Calculated properties

| compound | space group | theory | result |
|---|---|---|---|
| CsLiGd2O4 | Cmcm | DFT-r2SCAN | elastic tensor component C11 195 GPa; elastic tensor component C12 44.5 GPa; elastic tensor component C13 47.7 GPa; elastic tensor component C22 153 GPa; elastic tensor component C23 68.8 GPa; elastic tensor component C33 166 GPa |
| Y3Mg3RhGa2 | P-62m | DFT-r2SCAN | elastic tensor component C11 113 GPa; elastic tensor component C12 39.3 GPa; elastic tensor component C13 55.7 GPa; elastic tensor component C33 98.2 GPa; elastic tensor component C44 54.3 GPa |
| BaCeI4 | C2/c | r2SCAN+U | elastic tensor component C44 12.4 GPa; elastic tensor component C55 11.3 GPa; elastic tensor component C66 5.3 GPa; elastic tensor component C15 3.2 GPa; elastic tensor component C25 2.1 GPa; elastic tensor component C35 -0.2 GPa |
| La6In2ON | Fm-3m | r2SCAN+rVV10 | elastic tensor component C11 136 GPa; elastic tensor component C12 40.1 GPa; elastic tensor component C44 42.0 GPa |
| thortveitite-type Sc2Si2O7 | - | DFT-r2SCAN | elastic tensor component C11 317 GPa; elastic tensor component C12 108 GPa; elastic tensor component C13 127 GPa; elastic tensor component C22 240 GPa; elastic tensor component C23 141 GPa; elastic tensor component C33 268 GPa |
| HfNb2B4 | Immm | DFT-r2SCAN | elastic tensor component C44 240 GPa; elastic tensor component C55 216 GPa; elastic tensor component C66 263 GPa |
| CsNb4Cl11 | Pmma | DFT-r2SCAN | elastic tensor component C44 3.9 GPa; elastic tensor component C55 11.0 GPa; elastic tensor component C66 25.7 GPa |
| V2WSi6 | C222 | DFT-r2SCAN | elastic tensor component C44 162 GPa; elastic tensor component C55 160 GPa; elastic tensor component C66 175 GPa |